Calculated properties

Calculations on β-CoAl with HSE06 (remark: without LO-TO splitting) yield a highest zone-center phonon of 341 cm⁻¹.
Calculations on orthorhombic Ir1 Pt1 Rh14 in Amm2 with r2SCAN yield a states at Fermi level with spin-orbit coupling of 1.37 per eV per atom and a cohesive energy with spin-orbit coupling of 5.30 eV/atom.
Calculations on the KCl(100) (Fm-3m)/Cu₃AsS₄(110) (Pmn2₁) interface with r2SCAN+rVV10 with HSE06 band edges yield a valence offset (film less substrate) of -1.99 eV and a conduction offset (film less substrate) of 3.63 eV.
With r2SCAN, we obtain for orthorhombic Er3 Se2 Si1 in Immm a density of 8.11 g/cm³ and a states at Fermi level of 0.26 per eV per atom.
With r2SCAN, we obtain for orthorhombic Co1 In2 in Fddd (at 2.5 GPa) a longest distance from Co to its first shell of neighbours of 2.729 Å and a change in volume of -2.386 %.
With r2SCAN, we obtain for the (100) face of tetragonal Co2 Pd2 Sn3 Zr3 in I-4m2 a surface energy of 1.8 J/m².
With LDA, we obtain for cubic Mn1 Rh1 Sn1 Ti1 in F-43m a formation energy of -0.5 eV per atom.
With HISS, we obtain for tetragonal C4 Mo1 Zr3 in I4/mmm a volume of 12 Å³ per atom.
Calculations on the (101) face of tetragonal Co8 La1 Th3 in P-4m2 with r2SCAN yield a surface energy of 1.6 J/m².
Calculations on tetragonal Al1 Nb1 Zr2 in P4/mmm with r2SCAN yield a unscreened plasma energy of free electrons of 4.60 eV, a least unscreened plasma energy over polarisations of 2.94 eV, a lowest plasmon of 17.20 eV, a sunlight absorbed by an opaque piece of 41 %, a daylight through a 10 nm film of 20 % and a width of hyperbolic range of 0.00 eV.
With r2SCAN+rVV10, we obtain for MoP(0001) (P-6m2) on SrMnO₃(111) (Pm-3m) a shortest distance across of 1.98 Å and an interface dipole of 0.478 eV.
With r2SCAN+SOC, we obtain for neutral Pb_Ca in monoclinic Ca1 Pb1 Se4 Sr2 in P2/m (32-atom cell, chemical potentials of the pure elements) a formation energy of 3.5 eV.
With r2SCAN, we obtain for monoclinic Ba1 O6 Sr2 Te1 in P2₁/c (remark: has imaginary modes; without LO-TO splitting) a highest zone-center phonon of 690 cm⁻¹.
Calculations on monoclinic Cl2 Cu5 O12 Se4 in P2₁/c with HSE06 yield a sizes of the largest moments within atomic spheres (Cu) of 0.77 μB, a sizes of the largest moments within atomic spheres (Cl) of 0.11 μB and a sizes of the largest moments within atomic spheres (O) of 0.10 μB.
With r2SCAN, we obtain for orthorhombic Ni1 Sb1 Te1 in Pmn2₁ a unscreened plasma energy of free electrons of 4.40 eV, a least unscreened plasma energy over polarisations of 4.19 eV, a lowest plasmon of 17.50 eV, a sunlight absorbed by an opaque piece of 42 %, a daylight through a 10 nm film of 17 % and a width of hyperbolic range of 0.00 eV.
With r2SCAN with HSE06 band edges, we obtain for S on F's site in Y(CN2)F in P21/m (remark: further charges may be stable) a zero phonon line (electron capture at charge 0) of 2.81 eV, a relaxation energy (electron capture at charge 0) of 1.21 eV, a mean phonon energy (electron capture at charge 0) of 72 meV, a lower bound on the Huang Rhys factor (electron capture at charge 0) of 16.7, a classical barrier to nonradiative capture (electron capture at charge 0) of 0.53 eV and an emission peak if radiative (electron capture at charge 0) of 1.60 eV.
With SevenNet-l3i5 (machine-learned potential), we obtain for trigonal Co2 La1 Si2 Zr1 in P-3m1 (biaxial ε∥ = -2%, (0001) plane) a lowest optical phonon at the zone centre (negative if imaginary) of 89.80 cm⁻¹.
With r2SCAN, we obtain for cubic Ag1 Pd1 Sc2 in Fm-3m (remark: metallic, and in good metals electrons carry most of the heat) an electronic thermal conductivity by Wiedemann Franz at 300 K of 40 W/(m K), a bulk over shear modulus of 3.20, a longitudinal sound speed of 4.71 km/s, a transverse sound speed of 2.21 km/s, a mean sound speed of 2.49 km/s, a Debye temperature of 279 K and a minimum lattice thermal conductivity of 0.72 W/(m K).
With r2SCAN with HSE06 band edges, we obtain for N_S in tetragonal Be1 Cd1 S2 in I-42d a transition level above valence band (+2/+1) of 0.34 eV, a transition level below conduction band (+2/+1) of 3.19 eV, a transition level above valence band (+1/0) of 0.49 eV, a transition level below conduction band (+1/0) of 3.04 eV, a transition level above valence band (0/-1) of 0.68 eV and a transition level below conduction band (0/-1) of 2.84 eV.
Calculations on rhombohedral Ag1 In1 Se2 in R-3m with r2SCAN yield a mean linear thermal expansion at 300 K of 23.0 ppm/K, a fully quasi harmonic thermal expansion at 300 K of 29.0 ppm/K, an electrons part of thermal expansion of -0.1 ppm/K, a mean Gruneisen parameter at 300 K of 2.48, a thermal pressure at 300 K of 4.5 MPa/K and a zero point swelling of 0.46 % of volume. Experimentally, Ag1 In1 Se2 (chalcopyrite, I-42d) has a linear thermal expansion coefficient of -0.5 10⁻⁶/K (301 K, average over axes, X-ray powder diffraction).
With PBEsol, we obtain for orthorhombic Fe2 Ge1 Sn1 in Immm a lattice constant a of 4.208 Å, a lattice constant b of 4.219 Å, a lattice constant c of 5.959 Å, a density of 9.513 g/cm³, a mean distance to the nearest neighbour of 2.578 Å and a mean distance from Ge to its 8 nearest neighbours of 2.580 Å.
With r2SCAN+U, we obtain for orthorhombic As1 Mn1 O4 in Pnc2 an electron effective mass of 3.80 electron masses.
With r2SCAN+rVV10, we obtain for BaZnOS(010) (Cmcm) on InP(110) (F-43m), lattice match 2 a work of separation of 0.445 J/m², a shortest distance across of 2.19 Å and an interface dipole of -0.765 eV.
Calculations on monoclinic P8 Sr5 in C2/m with r2SCAN+rVV10 shifted to the HSE06 gap yield a calculated onset above band gap of 0.29 eV, an onset of direct absorption at 10 per μm of 2.42 eV, a direct absorption at 589 nm of 0.65 per μm and an efficiency of an ideal solar cell 0.5 μm thick by direct absorption of 17.8 %.
With r2SCAN, we obtain for tetragonal Th2 Zn1 in I4/mcm a field gradient Vzz (Th) of -55.1 ×10²¹ V/m², a field gradient's asymmetry (Th) of 0.42, a quadrupole coupling size (Th) of 4142 MHz, a highest NQR line (Th) of 1203 MHz, a field gradient Vzz (Zn) of 2.40 ×10²¹ V/m² and a field gradient's asymmetry (Zn) of 0.00.
Calculations on tetragonal Li3 O4 Pu1 in I4/mmm with r2SCAN+U yield a magnetic moment of 0.0 μB per atom.
With r2SCAN, we obtain for fluorite-type SrF₂ a mean Bader charge (Sr) of 1.72 e and a mean Bader charge (F) of -0.86 e.
Calculations on monoclinic Ca1 Hg2 O2 in C2/m with r2SCAN yield a calculated least direct gap of 2.32 eV.
With r2SCAN, we obtain for orthorhombic B3 Bi1 O6 in Pca2₁ a refractive indices for light polarised (along a) of 2.013, a refractive indices for light polarised (along b) of 2.031 and a refractive indices for light polarised (along c) of 2.069. Measurements on B3 Bi1 O6 (C2) find a refractive index of 1.9518 (at 589 nm, greatest principal value). Measurements on B3 Bi1 O6 (C2) find a refractive index of 1.7854 (single crystal, middle principal value).
Calculations on trigonal Mg1 Ni2 O3 in P-3m1 with r2SCAN+U yield a bulk modulus of 197 GPa.
With r2SCAN+U shifted to the HSE06 gap, we obtain for monoclinic Fe3 O8 V1 Zn2 in C2/m a calculated onset above band gap of 0.31 eV and an efficiency of an ideal solar cell 0.5 μm thick by direct absorption of 17.7 %.
With r2SCAN with HSE06 band edges, we obtain for N_O in rhombohedral Ba3 O6 Pt1 Zn1 in R-3c a zero phonon line (electron capture at charge 0) of 2.43 eV.